Calculated properties

When a film of Mo(110) on VN(110) (rock salt structure) is calculated with r2SCAN+rVV10, the interfacial cleavage energy is 4.44 J/m2, the min(W_sep, 2γ_metal) is 4.44 J/m2, the wetting angle is 71.6 deg and the equilibrium interface separation d_eq is 1.64 Å.
We ran r2SCAN+rVV10 on the Mo₂GaC(0001)/Zn₂SnO₄(101) [spinel (111)] interface (remark: this method failed a lab check: work of separation) and found that its work of separation (WoS) is 2.75 J/m2.
When the ε-GaSe(0001)/MoSe₂(0001) interface is calculated with r2SCAN+rVV10, the work of separation (WoS) is 0.255 J/m2, the shortest nearest-neighbor distance across the interface is 3.66 Å and the interface dipole Δ is -0.0339 eV.
When the Co₂MnGe(111)/Cs₂SnCl₆(111) interface is calculated with r2SCAN+rVV10 (remark: this method failed a lab check: work of separation), the work of separation (WoS) is 1.49 J/m2.
We ran r2SCAN+rVV10 on the Ti₂C(110)/TiS₃(001) interface (remark: this method failed a lab check: work of separation) and found that its work of separation (WoS) is 5.00 J/m2.
When Ru(0001) on Ta2C(0001) (anti-CdI2 structure) is calculated with r2SCAN+rVV10, the interfacial cleavage energy is 6.19 J/m2, the min(W_sep, 2γ_metal) is 6.19 J/m2, the wetting angle is 25 deg and the equilibrium interface separation d_eq is 2.26 Å.
When the NiB(010)/HoS(100) interface is calculated with r2SCAN+rVV10, the work of separation (WoS) is 1.92 J/m2, the shortest nearest-neighbor distance across the interface is 2.54 Å and the contact potential difference Φ(NiB) − Φ(HoS) is 2.84 eV.
We ran r2SCAN+rVV10 on the CoO(100)/ScF₃(100) interface and found that its work of separation (WoS) is 0.35 J/m2, its shortest nearest-neighbor distance across the interface is 2.13 Å and its interface dipole Δ is -0.44 eV.
When the MoP(101̄0)/InAs(110) interface is calculated with r2SCAN+rVV10 (remark: this method failed a lab check: work of separation), the work of separation (WoS) is 0.78 J/m2.
When the HfN(100)/Ti(101̄0) interface is calculated with r2SCAN+rVV10, the work of separation (WoS) is 3.54 J/m2, the shortest nearest-neighbor distance across the interface is 2.17 Å and the contact potential difference Φ(HfN) − Φ(Ti) is -1.76 eV.
We ran r2SCAN+rVV10 on a film of Na(110) on B-ended ScB₂(112̄1) (aluminium diboride structure) and found that its interfacial cleavage energy is 1.65 J/m2, its min(W_sep, 2γ_metal) is 0.53 J/m2, its wetting angle is 0 deg and its equilibrium interface separation d_eq is 1.85 Å.
We ran r2SCAN+rVV10 on I4/mmm Ba4Sb2O(001) on Cm AlGa3N4(010) [wurtzite (11-20)] and found that its work of separation (WoS) is 0.929 J/m2, its shortest nearest-neighbor distance across the interface is 2.74 Å and its interface dipole Δ is -0.571 eV.
We ran r2SCAN+rVV10 on the Rb₂TeCl₆(111)/tetragonal ZrO₂(101) interface and found that its work of separation (WoS) is 0.443 J/m2, its shortest nearest-neighbor distance across the interface is 2.81 Å and its interface dipole Δ is -0.947 eV.
When the WC(101̄0)/HgI₂(001) interface is calculated with r2SCAN+rVV10 (remark: this method failed a lab check: work of separation), the work of separation (WoS) is 0.27 J/m2.
When the MgO(100)/BaF₂(110) interface is calculated with r2SCAN+rVV10, the work of separation (WoS) is 0.619 J/m2, the shortest nearest-neighbor distance across the interface is 2.25 Å and the interface dipole Δ is 1.70 eV.
We ran r2SCAN+rVV10 on the Pd₂Si(112̄1)/CuAl₂(211) interface and found that its work of separation (WoS) is 2.76 J/m2, its shortest nearest-neighbor distance across the interface is 2.35 Å and its contact potential difference Φ(Pd₂Si) − Φ(CuAl₂) is 0.82 eV.